{"compound": "NiGaF5", "space_group": "P21/c", "method": "r2SCAN+U", "largest atomic moment [μB]": 1.75, "magnetisation [T]": 0.00, "lead of parallel spins over the best other order [meV per magnetic atom]": -4}
{"compound": "MgCdZnSe3", "space_group": "Imm2", "method": "DFT (PBEsol)", "lattice constant a [Å]": 4.150, "lattice constant b [Å]": 4.157, "lattice constant c [Å]": 17.75, "density [g/cm³]": 4.763, "mean distance to the nearest neighbour [Å]": 2.523}
{"compound": "Na4Al3Ge3O12Br sodalite", "method": "r2SCAN shifted to the HSE06 gap", "refractive index at long wavelengths": 1.54, "electronic permittivity": 2.37, "refractive index at 589 nm": 1.56, "Abbe number": 49, "onset of direct absorption at 1 per μm [eV]": 5.51, "calculated onset above band gap [eV]": 0.04}
{"compound": "AgCuZnSiSe4", "space_group": "I-4", "method": "r2SCAN meta-GGA", "density [g/cm³]": 5.328, "mean distance to the nearest neighbour [Å]": 2.380, "lattice constant a [Å]": 5.673, "lattice constant c [Å]": 11.25, "mean distance from the Si site to its 4 nearest neighbours [Å]": 2.306}
{"compound": "RbNaCd3S4", "space_group": "Cm", "method": "r2SCAN+rVV10", "energy above hull [meV/atom]": 32, "cohesive energy [eV/atom]": 3.00, "density [g/cm³]": 4.02}
{"compound": "Cu2CdGeTe4", "space_group": "I-42m", "system": "cell parameters taken from Cu2ZnGeTe4", "method": "r2SCAN meta-GGA", "lowest optical phonon at the zone centre (negative if imaginary) [cm⁻¹]": 38.42}
{"compound": "Ti3IrS6", "space_group": "R-3", "method": "r2SCAN meta-GGA", "remark": "metallic, and in good metals electrons carry most of the heat", "bulk over shear modulus": 1.45, "longitudinal sound speed [km/s]": 5.99, "transverse sound speed [km/s]": 3.59, "mean sound speed [km/s]": 3.97, "Debye temperature [K]": 458, "minimum lattice thermal conductivity [W/(m K)]": 1.1}
{"compound": "Sc6Pd5Sb", "space_group": "Cmmm", "method": "r2SCAN meta-GGA", "formation energy [eV per atom]": -0.89}
{"compound": "NbCoNiPt", "space_group": "Pmmm", "method": "r2SCAN meta-GGA", "log moment slope with log volume": 5.73, "hydrostatic bulk modulus [GPa]": 221}
{"compound": "Pb2Ta2O7", "space_group": "Fd-3m", "system": "on the lattice of Ca2Ta2O7", "method": "HSE06 hybrid DFT", "calculated band gap [eV]": 2.33}
{"compound": "NbIr3Ga2", "space_group": "P4/mmm", "method": "r2SCAN meta-GGA", "interband ε2 (3 eV)": 16, "interband ε2 (5 eV)": 11}
{"compound": "Sc3CuGe3", "space_group": "C2/m", "method": "r2SCAN meta-GGA", "absorption of a small sphere in water (400 to 700 nm) [μm²/μm³]": 14, "absorption of a small sphere in water (700 to 1350 nm) [μm²/μm³]": 6.8}
{"compound": "SiOF2", "space_group": "Pbcm", "method": "r2SCAN+rVV10", "remark": "without LO-TO splitting", "highest zone-center phonon frequency [cm⁻¹]": 1201}
{"compound": "ScCd5(010)", "space_group": "Cmmm", "method": "RPBE", "remark": "on (010), C nearest to Cd, O to Sc", "energy of CO2's fragments side by side in RPBE [eV]": 0.45}
{"compound": "CsCdP", "space_group": "P4/nmm", "method": "BLYP", "volume [Å³ per atom]": 33.8}
{"compound": "Mg4PdGa(311)", "space_group": "F-43m", "method": "r2SCAN meta-GGA", "surface energy [J/m²]": 0.98}
{"compound": "Fm-3m Na2Te(111) on I-42d CuInS2(101)", "method": "r2SCAN+rVV10 with HSE06 band edges", "valence offset (film less substrate) [eV]": -0.0544, "conduction offset (film less substrate) [eV]": 1.48}
{"compound": "CsRbNa2Se2", "space_group": "P4mm", "method": "DFT (PBEsol)", "bulk modulus [GPa]": 20}
{"compound": "IrAg2Sn8", "space_group": "P-1", "method": "r2SCAN meta-GGA", "electrons per atom (filled shells, Ir 5d)": 8.2, "band centre from the Fermi level (filled shells, Ir 5d) [eV]": -2.90, "electrons per atom (filled shells, Ag 4d)": 9.8, "band centre from the Fermi level (filled shells, Ag 4d) [eV]": -5.22, "electrons per atom (filled shells, Sn 5s)": 1.5, "band centre from the Fermi level (filled shells, Sn 5s) [eV]": -7.26}
{"compound": "ZnNi2O4", "space_group": "I41/amd", "method": "r2SCAN+U", "other spins edge below the valence band top [eV]": 1.04, "other spins edge above the conduction band bottom [eV]": 1.47}
{"compound": "L21 Co2MnSn", "method": "r2SCAN meta-GGA", "electrons per atom (filled shells, Co 3d)": 8.0, "band centre from the Fermi level (filled shells, Co 3d) [eV]": -1.66, "electrons per atom (filled shells, Mn 3d)": 5.7, "band centre from the Fermi level (filled shells, Mn 3d) [eV]": -2.29, "electrons per atom (filled shells, Sn 5s)": 1.4, "band centre from the Fermi level (filled shells, Sn 5s) [eV]": -8.64}
{"compound": "BaAlSiH", "space_group": "P3m1", "method": "r2SCAN with spin–orbit coupling", "remark": "The undoped crystal's own electrons and holes change the coefficient by 10 μV/K or more up to 10¹⁹ per cm³ at 900 K, and the second set's often at heavier doping and lower temperature too. Those values hang on the gap, and on giving electrons and holes the same relaxation time. r2SCAN usually makes a gap too narrow. HSE06 gives these bands a gap of 1.18 eV", "undoped Seebeck coefficient (600 K) [μV/K]": -335, "undoped Seebeck coefficient (900 K) [μV/K]": -262}
{"compound": "potassium metastannate (K2SnO3)", "space_group": "Pnma", "method": "r2SCAN meta-GGA", "electron density of states mass [m_e]": 0.45, "effective density of conduction states at 300 K [per cm³]": 7.5e+18, "distance to the next conduction band [eV]": 1.00, "hole mass [m_e]": 6.3, "hole density of states mass [m_e]": 7.5, "effective density of valence states at 300 K [per cm³]": 5.2e+20}
{"compound": "Zr3RhPtAuZn3", "space_group": "P-6", "method": "r2SCAN meta-GGA", "shear modulus [GPa]": 55.3, "Young's modulus [GPa]": 148, "Poisson ratio": 0.34, "density [g/cm³]": 10.2, "hydrostatic bulk modulus [GPa]": 148, "universal anisotropy index": 0.44}